DFT results

hybrid DFT (HSE06) predicts that Ga$_{2}$Ir$_{2}$ScSr (P$\bar{3}$m1) has a formation enthalpy of -0.8 eV/atom. r2SCAN+U predicts that VTaPaO$_{6}$ (P$\bar{3}$1c) has a formation enthalpy of -3.2 eV/atom. r2SCAN+rVV10 gives SrPb5Se6 (C2/m) a formation enthalpy of -0.9 eV/atom. r2SCAN+rVV10 predicts that Y8Bi3Sb3 (C2) has a formation enthalpy of -1.1 eV/atom. DFT (r2SCAN) gives VNa$_{3}$O$_{3}$Se (R3c) a formation enthalpy of -2.1 eV/atom. DFT (r2SCAN) gives Co$_{2}$MnSc$_{6}$ (Immm) a formation enthalpy of -0.1 eV/atom. hybrid DFT (HSE06) gives Zn$_{3}$Ir$_{2}$Y (P6/mmm) a formation enthalpy of -0.5 eV/atom. TM predicts that Zn$_{5}$CaTe$_{6}$ (P$\bar{3}$1m) has a formation enthalpy of -0.3 eV/atom. DFT (r2SCAN) predicts that Ni$_{2}$Zr$_{3}$Si$_{3}$Ge (Cm) has a formation enthalpy of -0.8 eV/atom. DFT (r2SCAN) gives Ba3Ga2Al4 (C2/m) a formation enthalpy of -0.4 eV/atom. DFT (r2SCAN) predicts that YMgAu2 (P4/mmm) has a formation enthalpy of -0.8 eV/atom. DFT (r2SCAN) gives MoZnN$_{2}$ (P6$_{3}$mc) a formation enthalpy of -0.4 eV/atom. vdW-DF-cx gives Al$_{7}$P$_{2}$As$_{5}$ (R3m) (remark: doubtful: it includes the strain energy of another functional's geometry) a formation enthalpy of -0.5 eV/atom. DFT (r2SCAN) gives Mo$_{4}$Nb$_{5}$ (I4/mmm) a formation enthalpy of -0.1 eV/atom. DFT (r2SCAN) gives Al$_{4}$IrEuSi$_{2}$ (P4/mmm) a formation enthalpy of -0.7 eV/atom. AM05 gives InCdRh (Imma) a formation enthalpy of -0.3 eV/atom. DFT (r2SCAN) predicts that GaCu$_{2}$Ba$_{5}$ (I4/mcm) has a formation enthalpy of -0.1 eV/atom. DFT (r2SCAN) gives Cu$_{2}$Y$_{2}$La (P4/mbm) a formation enthalpy of -0.1 eV/atom. DFT (PBEsol) predicts that Fe3PtPdNi7 (Pmmm) has a formation enthalpy of -0.1 eV/atom. DFT (r2SCAN) predicts that SnPtBa (P2$_{1}$3) has a formation enthalpy of -1.0 eV/atom. hybrid DFT (HSE06) predicts that LiMn$_{11}$Ge$_{11}$O$_{36}$C (P1) has a formation enthalpy of -1.8 eV/atom. r2SCAN+rVV10 gives ordered CdTe$_{0.75}$Se$_{0.25}$ (P$\bar{4}$3m) a formation enthalpy of -0.6 eV/atom. DFT (r2SCAN) predicts that Ti$_{3}$As (P4$_{2}$/n) has a formation enthalpy of -0.7 eV/atom. r2SCAN+rVV10 gives InPSeS$_{3}$ (P1) a formation enthalpy of -0.5 eV/atom. HSE06+D3 predicts that green phase CuYb$_{2}$BaO$_{5}$ has a formation enthalpy of -2.8 eV/atom. r2SCAN+rVV10 predicts that a substitutionally disordered alloy of Ti$_{0.897}$Zr$_{0.103}$S$_{2}$ (P$\bar{3}$m1) has a formation enthalpy of -1.5 eV/atom. DFT (r2SCAN) gives LiO (C2/m) a formation enthalpy of -1.1 eV/atom. When Li2O2 (P63/mmc) is measured, the formation enthalpy is -151.2 kcal/mol, or -1.639 eV/atom (298 K). r2SCAN+U+rVV10 gives Fe$_{2}$Sr$_{3}$O$_{5}$Br$_{2}$ (I4/mmm) a formation enthalpy of -2.5 eV/atom. r2SCAN+U predicts that RuScFeO$_{5}$ (C2/m) has a formation enthalpy of -2.1 eV/atom. DFT (r2SCAN) predicts that GaZnRhSr (R3m) has a formation enthalpy of -0.5 eV/atom. WC gives In$_{2}$YS$_{3}$ (P$\bar{3}$m1) a formation enthalpy of -1.2 eV/atom. r2SCAN0 predicts that rock-salt RbBr (Fm$\bar{3}$m) has a formation enthalpy of -2.0 eV/atom. Measurements on it find a formation enthalpy of -95.9 kcal/mol, or -2.08 eV/atom (single crystal, 298 K).